DFT results

| formula | symmetry | system | functional | result |
|---|---|---|---|---|
| ordered GeSe₀.₂₅S₀.₇₅ (001) | Pm, #6 | terminated by S over Ge, Ge, S and Se, from the bulk band edges | r²SCAN+rVV10 | conduction band minimum below the vacuum level 4.16 eV |
| C₈H₁₈N₄O₄ | P2₁/c, #14 | - | DFT-HSE06 | calculated energy gap 4.58 eV |